orthorhombic dysprosium selenide (Dy4Se7) (#50)
functional: HSE06
remark: 4f levels left out
computed electronic band gap: 0.00 eV

B5Al3PSb7 (Pmm2)
functional: HSE06
remark: doubtful
computed electronic band gap: 0.38 eV

RbLiCdTe2 (I-4m2)
functional: HSE06
computed electronic band gap: 2.24 eV

Cs3Sm2AcSe6 (C2/m)
functional: HSE06
remark: 4f levels left out
computed electronic band gap: 2.79 eV